Calculated properties

barium lead thorium oxide Ba3Pb2ThO9 (space group P-3m1) / r²SCAN / number of 6d electrons per thorium atom in filled states 1.6 / occupied Th 6d band center relative to the valence band maximum -2.70 eV / number of 5f electrons per thorium atom in filled states 0.8 / occupied Th 5f band center relative to the valence band maximum -1.67 eV / number of 2p electrons per oxygen atom in filled states 5.0 / occupied O 2p band center relative to the valence band maximum -1.76 eV
yttrium magnesium iridium germanide Y2MgIr3Ge4 (space group P-4m2) / r²SCAN / number of 4p electrons per germanium atom in filled states 3.0 / centre of gravity of the occupied Ge 4p states with respect to the Fermi energy -3.74 eV
BaLaMg2Sn2 intermetallic (space group P-3m1) / r²SCAN / number of 5p electrons per barium atom in filled states 6.0 / centre of gravity of the occupied Ba 5p states with respect to the Fermi energy -14.25 eV / number of 5d electrons per lanthanum atom in filled states 2.6 / centre of gravity of the occupied La 5d states with respect to the Fermi energy -2.16 eV / number of 4f electrons per lanthanum atom in filled states 0.1 / centre of gravity of the occupied La 4f states with respect to the Fermi energy -1.55 eV
MnGeN2 (space group Pna21) / r²SCAN / number of 3d electrons per manganese atom in filled states 5.3 / occupied Mn 3d band center relative to the valence band maximum -2.17 eV / number of 4s electrons per germanium atom in filled states 0.7 / occupied Ge 4s band center relative to the valence band maximum -9.53 eV / number of 4p electrons per germanium atom in filled states 1.2 / occupied Ge 4p band center relative to the valence band maximum -5.40 eV
Pd2Br6Cl (space group C2/c) / r2SCAN+rVV10 / number of 4d electrons per palladium atom in filled states 8.7 / occupied Pd 4d band center relative to the valence band maximum -3.46 eV / number of 4p electrons per bromine atom in filled states 5.2 / occupied Br 4p band center relative to the valence band maximum -3.03 eV / number of 3p electrons per chlorine atom in filled states 5.3 / occupied Cl 3p band center relative to the valence band maximum -2.39 eV
Sr6PtAu2 intermetallic (space group Pnnm) / r²SCAN / number of 5d electrons per platinum atom in filled states 9.6 / centre of gravity of the occupied Pt 5d states with respect to the Fermi energy -2.93 eV / number of 5d electrons per gold atom in filled states 9.9 / centre of gravity of the occupied Au 5d states with respect to the Fermi energy -4.82 eV
AgIn2Ga2 intermetallic (space group Ibam) / r²SCAN / number of 4s electrons per gallium atom in filled states 1.3 / centre of gravity of the occupied Ga 4s states with respect to the Fermi energy -5.99 eV / number of 4p electrons per gallium atom in filled states 2.1 / centre of gravity of the occupied Ga 4p states with respect to the Fermi energy -3.12 eV
calcium tin sulfide Ca5SnS6 (space group C2/m) / r²SCAN / number of 5s electrons per tin atom in filled states 1.9 / occupied Sn 5s band center relative to the valence band maximum -4.84 eV / number of 5p electrons per tin atom in filled states 1.6 / number of 3p electrons per sulfur atom in filled states 5.3 / occupied S 3p band center relative to the valence band maximum -2.32 eV
LaBSe3 (space group Pna21) / r²SCAN / number of 5d electrons per lanthanum atom in filled states 1.7 / number of 4f electrons per lanthanum atom in filled states 0.2 / occupied La 4f band center relative to the valence band maximum -1.30 eV / number of 2p electrons per boron atom in filled states 2.3 / number of 4p electrons per selenium atom in filled states 4.4 / occupied Se 4p band center relative to the valence band maximum -2.23 eV
AuSn3As2 (space group Immm) / r²SCAN / number of 5d electrons per gold atom in filled states 9.6 / centre of gravity of the occupied Au 5d states with respect to the Fermi energy -4.77 eV / number of 5s electrons per tin atom in filled states 1.6 / centre of gravity of the occupied Sn 5s states with respect to the Fermi energy -6.68 eV / number of 5p electrons per tin atom in filled states 2.3 / centre of gravity of the occupied Sn 5p states with respect to the Fermi energy -3.69 eV
Fe4CuZn5 intermetallic (space group P4/mmm) / r²SCAN / number of 3d electrons per iron atom in filled states 6.9 / centre of gravity of the occupied Fe 3d states with respect to the Fermi energy -2.65 eV / number of 3d electrons per copper atom in filled states 9.8 / centre of gravity of the occupied Cu 3d states with respect to the Fermi energy -3.36 eV / number of 3d electrons per zinc atom in filled states 10 / centre of gravity of the occupied Zn 3d states with respect to the Fermi energy -7.66 eV
cobalt gallate (CoGa2O4) (space group Imma) / r2SCAN+U / number of 2p electrons per oxygen atom in filled states 5.0 / occupied O 2p band center relative to the valence band maximum -3.80 eV